r²SCAN+D4 run on Ti2O3(C2O4) (C2/m) finished: static εr = 18.0